Computed values

At the PBEsol+DMFT level, VAgAl2 (space group P4/mmm) shows an electronic specific heat coefficient of 4.512 mJ/(mol K²).